DFT results

hexagonal AlCLuO (space group #186) / r2SCAN / average net Bader charge per Lu atom: 2.00 e / average net Bader charge per Al atom: 2.38 e / average net Bader charge per C atom: -2.80 e / average net Bader charge per O atom: -1.58 e
MgCd3S4 (space group P-43m), In on Cd's site / DD-RSH-CAM / transition level ε(+/0) measured from the VBM: 3.34 eV / transition level ε(+/0) measured down from the CBM: 0.04 eV
C13H9CoNO5 (space group C2/c) / r²SCAN+rVV10 / elastic stiffness C46: 2.0 GPa
rhombohedral AlLa<sub>4</sub>Zn<sub>2</sub> (space group #166) / r2SCAN / lanthanum 5d occupation number per atom: 2.5 / La 5d-band center vs. E<sub>F</sub> (occupied states): -1.39 eV / lanthanum 4f occupation number per atom: 0.1 / La 4f-band center vs. E<sub>F</sub> (occupied states): -0.89 eV / zinc 3d occupation number per atom: 9.9 / Zn 3d-band center vs. E<sub>F</sub> (occupied states): -7.19 eV
Pnnm CuSe2(010) on Pnma NiSi(111) / r²SCAN+rVV10 / separation work: 1.84 J m-2 / shortest nearest-neighbour distance across the interface: 2.33 angstrom / contact potential difference: 0.713 eV
orthorhombic AlCo<sub>4</sub>GaSn<sub>2</sub> (space group #47) / r2SCAN / average volume per atom: 13.4 A^3/atom
cubic CrMn<sub>4</sub>Mo (space group #216) / r2SCAN / electric field gradient V<sub>zz</sub> at Mo: 0.77 ×10²¹ V/m² / η<sub>Q</sub>(Mo): 0.21 / Mo quadrupolar coupling constant C<sub>Q</sub> (absolute value): 0.409 MHz / highest nuclear quadrupole resonance frequency of molybdenum: 0.122 MHz / electric field gradient V<sub>zz</sub> at Cr: 0.75 ×10²¹ V/m² / η<sub>Q</sub>(Cr): 0.35
triclinic Mg<sub>2</sub>O<sub>6</sub>SnV (space group #1) / r²SCAN+U / elastic stiffness C11: 326 GPa / elastic stiffness C12: 125 GPa / elastic stiffness C13: 107 GPa / elastic stiffness C22: 311 GPa / elastic stiffness C23: 113 GPa / elastic stiffness C33: 300 GPa
Fe<sub>3</sub>Ga, thin (10-10)-oriented layer, ~13 Å thick, outermost Fe replaced by Ni / HSE06 (remark: doubtful) / E<sub>vac</sub> − E<sub>F</sub>: 4.66 eV
MgTi2Rh (space group P4mm), at 6 GPa / HISS / average volume per atom: 15.5 A^3/atom
Al<sub>0.75</sub>B<sub>0.25</sub>N (space group #186), substitutionally disordered alloy / r2SCAN / average volume per atom: 9.2 A^3/atom
orthorhombic K<sub>2</sub>Li<sub>4</sub>PSb (space group #25) / PBEsol+D4 (remark: doubtful) / ε<sub>∞</sub> (isotropic average): 6.287 / n<sub>avg</sub> (long-wavelength limit, mean over directions): 2.507
YSn2Ge (space group P4/mmm) / r2SCAN / imaginary dielectric function ε<sub>2</sub> (interband only) at 0.5 eV: 109 / imaginary dielectric function ε<sub>2</sub> (interband only) at 0.75 eV: 78 / imaginary dielectric function ε<sub>2</sub> (interband only) at 1 eV: 41 / imaginary dielectric function ε<sub>2</sub> (interband only) at 1.25 eV: 33 / imaginary dielectric function ε<sub>2</sub> (interband only) at 1.5 eV: 27 / imaginary dielectric function ε<sub>2</sub> (interband only) at 2 eV: 23
orthorhombic Ag<sub>4</sub>Ca<sub>2</sub>Ga<sub>5</sub> (space group #71) / r2SCAN / Ca 3d PDOS at E<sub>F</sub> (states/eV/Ca atom): 0.40 / Ag 4d PDOS at E<sub>F</sub> (states/eV/Ag atom): 0.055 / Ga 4s PDOS at E<sub>F</sub> (states/eV/Ga atom): 0.059 / Ga 4p PDOS at E<sub>F</sub> (states/eV/Ga atom): 0.39
trigonal Mg<sub>3</sub>Se<sub>5</sub>TeZn<sub>3</sub> (space group #156) / TASK / hole effective mass (harmonic mean over directions): 0.544 m_e
KNO2 (space group C2) / HSE06 / lowest q = 0 optical phonon frequency ν<sub>opt</sub> (minus sign if imaginary): 74.21 cm-1